Calculated properties

Sn7TeBr12 (R-3) by r2SCAN+rVV10 → tellurium electric field gradient (V_zz) 2.91 ×10²¹ V/m², EFG asymmetry (Te) 0.00
CaCd5O6 (C2/m) by r²SCAN → calcium electric field gradient (V_zz) 0.16 ×10²¹ V/m², EFG asymmetry (Ca) 0.41, unsigned quadrupole coupling constant (QCC) of Ca 0.158 MHz, highest nuclear quadrupole resonance frequency of calcium 0.033 MHz
PrOs2B2 (Fddd) by r²SCAN → boron electric field gradient (V_zz) -1.30 ×10²¹ V/m², EFG asymmetry (B) 0.71, unsigned quadrupole coupling constant (QCC) of B 1.27 MHz, highest nuclear quadrupole resonance frequency of boron 0.687 MHz
ordered CdTe0.25Se0.75 (Pmm2) by r2SCAN+rVV10 → tellurium electric field gradient (V_zz) -6.13 ×10²¹ V/m², EFG asymmetry (Te) 0.70
CeCuOTe (P21/m) by r²SCAN → copper electric field gradient (V_zz) 0.41 ×10²¹ V/m², EFG asymmetry (Cu) 0.59, unsigned quadrupole coupling constant (QCC) of Cu 2.20 MHz, highest nuclear quadrupole resonance frequency of copper 1.16 MHz, oxygen electric field gradient (V_zz) -0.35 ×10²¹ V/m², EFG asymmetry (O) 0.40
cesium ytterbium magnesium arsenide (Cs2YbMgAs2) (P-4m2) by r2SCAN+rVV10 → cesium electric field gradient (V_zz) 1.42 ×10²¹ V/m², EFG asymmetry (Cs) 0.24, unsigned quadrupole coupling constant (QCC) of Cs 0.118 MHz, highest nuclear quadrupole resonance frequency of cesium 0.025 MHz, magnesium electric field gradient (V_zz) 1.06 ×10²¹ V/m², EFG asymmetry (Mg) 0.00
CsFeInF6 (C2) by r2SCAN+U → cesium electric field gradient (V_zz) -7.07 ×10²¹ V/m², EFG asymmetry (Cs) 0.16, unsigned quadrupole coupling constant (QCC) of Cs 0.587 MHz, highest nuclear quadrupole resonance frequency of cesium 0.125 MHz, iron electric field gradient (V_zz) 20.1 ×10²¹ V/m², EFG asymmetry (Fe) 0.17
yttrium aluminum chromium oxide (Y3Al3Cr2O12) (Ia-3d) by r2SCAN+U → chromium electric field gradient (V_zz) -0.45 ×10²¹ V/m², EFG asymmetry (Cr) 0.00, unsigned quadrupole coupling constant (QCC) of Cr 1.65 MHz, highest nuclear quadrupole resonance frequency of chromium 0.823 MHz, oxygen electric field gradient (V_zz) 3.30 ×10²¹ V/m², EFG asymmetry (O) 0.78